First-principles data

Ca1 Mo1 O6 Sn1 in P312, no. 149 was studied in r2SCAN, where its unit cell volume (9 atoms) equals 120.0 Å³.
Ti2Fe in I4/mcm was studied in PET-OMAD-S (machine-learned potential), where its unit cell volume equals 172.8 Å³ and its number of formula units Z equals 4.
Within SevenNet-l3i5 (machine-learned potential), In2GaSb3 in P3m1 is found to have a volume of the conventional unit cell of 206.8 Å³ and a number of formula units Z of 1.
C1 Hf1 N3 Ti3 in Amm2, no. 38 was studied in GFN1-xTB (tight binding), where its unit cell volume equals 154.8 Å³ and its number of atoms in the cell equals 16.